Calculated properties

BaMoW2Se3 in P21/m by HSE → calculated band gap 0.00 eV
CaMgZnGa2 in I-4m2 by r²SCAN → reflectance (450 nm) 51 %, reflectance (550 nm) 63 %, reflectance (633 nm) 55 %, reflectance (650 nm) 53 %
Hf5Sn3Se in P63/mcm by r²SCAN → electrons per atom (filled shells, Hf 5d) 3.2, band centre from the Fermi level (filled shells, Hf 5d) -2.52 eV, electrons per atom (filled shells, Sn 5s) 1.3, band centre from the Fermi level (filled shells, Sn 5s) -8.41 eV, electrons per atom (filled shells, Sn 5p) 3.0, band centre from the Fermi level (filled shells, Sn 5p) -3.26 eV
Pb2SnSTeSe in Cmcm by r²SCAN → lattice constant a 6.236 Å, lattice constant b 18.56 Å, lattice constant c 6.234 Å, density 7.106 g/cm³, mean distance to the nearest neighbour 2.939 Å